Q: What does r2SCAN give for BaZnIn3 in I4mm, #107?
A: The mean Ba Bader volume is 28.7 Å^3, the mean Zn Bader volume is 21.6 Å^3 and the mean In Bader volume is 28.9 Å^3.

Task: estimate the r2SCAN result for MgPdPt in Pm, #6.
Answer: mean Mg Bader volume 5.2 Å^3, mean Pd Bader volume 19.4 Å^3 and mean Pt Bader volume 21.2 Å^3

Q: What does r2SCAN+rVV10 give for InSbO3 in R-3, #148?
A: The mean In Bader volume is 11.3 Å^3, the mean Sb Bader volume is 24.4 Å^3 and the mean O Bader volume is 15.3 Å^3.

Q: What does r2SCAN give for CaSc2Zr3N6 in C2/m, #12?
A: The mean Ca Bader volume is 10.6 Å^3, the mean Sc Bader volume is 9.2 Å^3, the mean Zr Bader volume is 11.1 Å^3 and the mean N Bader volume is 13.9 Å^3.